First-principles data

With DFT-LDA, we obtain for the lead zinc tin selenide PbZnSn2Se4 (#12) a cell volume V of 385.2 Å³, a number of atoms in the cell of 16 and a volume per atom of 24.08 Å³.
With r²SCAN, we obtain for the lutetium manganese silicide Lu2Mn3Si5 (#128) a cell volume of 593.6 Å³ and a number of atoms in the cell of 40.
With GGA-PBEsol, we obtain for BiGeSbSe4 (#119) a cell volume V (Z = 2) of 368.7 Å³ and a volume per atom of 26.34 Å³.
With rVV10, we obtain for the gallium sulfide GaS2 (#2) (remark: doubtful: it relaxed to a cell whose proportions differ from the given one's by over 8%) a cell volume of 136.6 Å³ and a number of atoms in the cell of 6.
With r²SCAN, we obtain for intermetallic TiNb2Ir (#40) a cell volume of 264.3 Å³ and a number of atoms in the cell of 16.
With r2SCAN+U, we obtain for the thallium mercury uranium bromide Tl2HgUBr8 (#10) a conventional cell volume of 469.3 Å³, a number of atoms in the cell of 12 and a volume per atom of 39.11 Å³.
With r²SCAN, we obtain for LaNNi2P (#63) a unit cell volume (Z = 4) of 274.2 Å³.
Calculations on Be4Li7Mo9N36Si14 (#8) with r2SCAN+rVV10 yield a cell volume (Z = 2) of 1319 Å³.